Calculated properties

| Formula | Space group | Functional | Result |
|---|---|---|---|
| trigonal ZrLi2F6 | - | DFT (PBEsol) | conventional cell volume (Z = 1) 99.09 Å³ |
| LuTiNO2 | I212121 | r2SCAN meta-GGA | volume of the conventional unit cell (Z = 4) 224.8 Å³; volume per atom 11.24 Å³ |
| ζ′-SnAu5 | - | DFT-LDA | conventional cell volume (hexagonal axes, 18 atoms) 312.9 Å³ |
| C10H6Cl2N2S2 | P-1 | PET-OMAD-S+D3(BJ) (machine-learned potential) | unit cell volume 517.8 Å³; number of atoms in the cell 44 |
| CdIn6Sr2 | No. 164 | DFT (PBEsol) | volume of the unit cell 243.6 Å³; number of formula units Z 1 |
| Li3NaRb4O4 | No. 8 | r2SCAN+rVV10 | unit cell volume 405.1 Å³; number of formula units Z 2; volume per atom 16.88 Å³ |
| Pd7Al2Ga2 | P-6m2 | DFT (PBE) | unit cell volume (Z = 1) 174.5 Å³ |
| CdHgZn3Se5 | Imm2 | DFT (PBEsol) | volume of the conventional unit cell 493.1 Å³; number of formula units Z 2 |
| Ni5PtCu10 | Cmmm | MACE-MPA-0 (machine-learned potential) | conventional cell volume (32 atoms) 381.8 Å³; volume per atom 11.93 Å³ |
| Be2AuTi2 | No. 127 | r2SCAN meta-GGA | unit cell volume (Z = 2) 131.9 Å³ |
| MoTaO5 | No. 129 | MACE-MPA-0 (machine-learned potential) | unit cell volume 207.9 Å³; number of formula units Z 2; volume per atom 14.85 Å³ |
| AlAgAu2 | No. 166 | DFT (PBEsol) | unit cell volume (hexagonal axes, 12 atoms) 199.7 Å³ |
| Co2CrFe3O8 | R-3m | rigid-ion Morse (force field) | volume of the conventional unit cell (hexagonal axes) 435.3 Å³; number of atoms in the cell 42 |
| CoLaO3 | No. 62 | r2SCAN+U | unit-cell volume 231.4 Å³; number of atoms in the cell 20; volume per atom 11.57 Å³ |
| VCuCs2S4 | No. 70 | r2SCAN+rVV10 | unit cell volume (64 atoms) 1828 Å³ |
| Ca2PdO4 | Cmmm | DFT-LDA | cell volume V 191.9 Å³; number of atoms in the cell 14 |
| tetragonal YC2 | I4/mmm | r2SCAN meta-GGA | unit-cell volume (6 atoms) 83.58 Å³ |
| ordered Mg0.25Zn0.75Te | No. 121 | HSEsol | cell volume 467.2 Å³; number of atoms in the cell 16; volume per atom 29.20 Å³ |
| AgCuAl | R3m | EAM (force field) | unit cell volume (hexagonal axes, 9 atoms) 137.8 Å³ |
| Cu3MoTi4 | No. 99 | revTPSS | unit cell volume (8 atoms) 114.6 Å³; volume per atom 14.33 Å³ |
| RhFeLa2Ge4 | No. 6 | r2SCAN meta-GGA | cell volume (Z = 1) 159.6 Å³ |
| ThMnNi4 | F-43m | r2SCAN meta-GGA | unit cell volume 341.5 Å³; number of formula units Z 4 |
| FeMn3Ba2Sb4 | No. 67 | r2SCAN meta-GGA | unit-cell volume 1105 Å³; number of atoms in the cell 40 |
| CGe2Si5 | No. 25 | optB88-vdW | unit cell volume 150.1 Å³; number of formula units Z 1 |
| Cd3SnSe4 | I-42m | r2SCAN meta-GGA | unit cell volume (Z = 2) 496.5 Å³; volume per atom 31.03 Å³ |
| WO2 | Pmn21 | HSE06 hybrid DFT | cell volume (Z = 6) 197.6 Å³ |
| struvite-type TlMgPO4·6H2O | - | r2SCAN+rVV10 | conventional cell volume (Z = 2) 459.0 Å³ |
| CdSr2BaTe4 | No. 65 | r2SCAN meta-GGA | unit-cell volume (16 atoms) 586.9 Å³ |
| Sr2Ir2O7 | Imma | r2SCAN meta-GGA | unit cell volume 571.6 Å³; number of formula units Z 4 |
| ScZrN2 | R-3m | PET-OMAD-S (machine-learned potential) | unit-cell volume (hexagonal axes) 137.3 Å³; number of atoms in the cell 12 |
| Sc3RhGaAl2SnGe | Pm | HSE12 | unit cell volume 163.7 Å³; number of formula units Z 1 |
| RuTi3 | No. 223 | DFT-LDA | unit-cell volume (8 atoms) 117.7 Å³ |